- Li3FeH7 (Cm, no. 8): DFT-r2SCAN conventional cell volume (Z = 2) 149.8 Å³